Computed values

cubic FeMnNi$_6$ [Fm$\bar{3}$m] by DFT (PBE) => total magnetic moment 9.71 μB per formula unit
cubic GeMn$_3$ [Pm$\bar{3}$m] by DFT (PBEsol) (remark: other calculations of this phase find no net moment) => total magnetic moment 5.03 μB per formula unit
monoclinic CuGd$_2$O$_6$Ti [P2$_1$/m] by r2SCAN+U => total magnetic moment 0.00 μB per formula unit
cubic Be$_{22}$Mo [Fd$\bar{3}$m] by DFT (r2SCAN) => total magnetic moment 0.00 μB per formula unit
orthorhombic AlAuTe$_2$ [Ibam] by r2SCAN+D4 => total magnetic moment 0.00 μB per formula unit
tetragonal NaPSe$_4$Zn [I$\bar{4}$] by r2SCAN+rVV10 => total magnetic moment 0.00 μB per formula unit
monoclinic GaMo$_3$O$_6$ [C2/m] by DFT (r2SCAN) => total magnetic moment 0.00 μB per formula unit
LaGd3Mo6O24 [P1] by DFT (r2SCAN) (remark: the magnetic order is undecided) => total magnetic moment 21.00 μB per formula unit
tetragonal Mo$_8$O$_{10}$Zn [I4$_1$md] by DFT (r2SCAN) => total magnetic moment 0.00 μB per formula unit
cubic Li$_3$PS$_4$ [P$\bar{4}$3m] by hybrid DFT (HSE06) => total magnetic moment 0.00 μB per formula unit
monoclinic BaFe$_2$O$_4$ [P2$_1$/c] by r2SCAN+U => total magnetic moment 0.00 μB per formula unit
CaPtH4 [C2/c] by DFT (r2SCAN) => total magnetic moment 0.00 μB per formula unit
tetragonal PSeY [P4/nmm] by DFT (r2SCAN) => total magnetic moment 0.00 μB per formula unit
vacancy-ordered double perovskite Br$_6$Cs$_2$Hf by DFT (PBE) => total magnetic moment 0.00 μB per formula unit
tetragonal NpSbTe [P4/nmm] by DFT (PBEsol) (remark: other calculations of this phase find no net moment) => total magnetic moment 3.73 μB per formula unit
tetragonal Cl$_4$GdLi [I4$_1$/a] by DFT (PBE) => total magnetic moment 7.00 μB per formula unit